CdSiAs2 (space group Aem2) was studied in PET-OMAD-S (machine-learned potential), where its unit cell volume (32 atoms) equals 766.4 Å³.
Within r²SCAN, rhombohedral Sc₃Mg₂Zr₂Nb₄Al₉ (space group R3m) is found to have a volume of the unit cell (hexagonal axes) of 1088 Å³ and a number of formula units Z of 3.